DFT results

compound & space group & method & result \\
\hline
Tl₂MoO₂F₄ & Ama2 & DFT (r2SCAN) & average Bader volume of Tl 27.6 Å3; average Bader volume of Mo 8.7 Å3; average Bader volume of O 15.7 Å3; average Bader volume of F 14.0 Å3 \\
WFeB & Pnma & DFT (r2SCAN) & net spin moment 0.00 μ_B/atom \\